Simulation summary

At the r2SCAN level, LaAl$_{11}$ (space group I4$_1$/amd, No. 141) shows a CIE 1976 lightness of 93, a CIELAB a* (+ red, − green) of 1, a b* of 1 and a CIELAB chroma C* of 2.